DFT results

Within DFT-LDA, SrSi$_{2}$ (strontium disilicide) (I4$_{1}$/amd) is found to have a cell volume V of 258.8 Å³ and a number of formula units Z of 4.
Within DFT (PBEsol), In2ScGaAl4O12 (P1) (remark: doubtful: it relaxed to a cell whose proportions differ from the given one's by over 8%) is found to have a unit-cell volume of 215.8 Å³ and a number of formula units Z of 1.
LiGdF$_{4}$ (lithium gadolinium fluoride) (I4$_{1}$/a) was studied in PBE0, where its unit cell volume (Z = 4) equals 300.7 Å³.
Within DFT (r2SCAN), SrSn$_{2}$ (P-3m1) is found to have a volume of the conventional unit cell (3 atoms) of 99.45 Å³.
BCT-zinc oxide was studied in DFT (PBE), where its cell volume V (8 atoms) equals 103.9 Å³.
CsNdO$_{2}$ (R-3m) was studied in DFT (PBEsol), where its unit cell volume (hexagonal axes, Z = 3) equals 230.4 Å³.
NaTiS$_{2}$ (sodium titanium disulfide) (P-3m1) was studied in PET-MAD-S 1.6 (machine-learned potential), where its volume of the conventional unit cell equals 72.06 Å³ and its number of atoms in the cell equals 4.
Hf$_{4}$Ru$_{3}$Zn (P4/mmm) was studied in vdW-DF-cx, where its cell volume V (Z = 1) equals 134.6 Å³.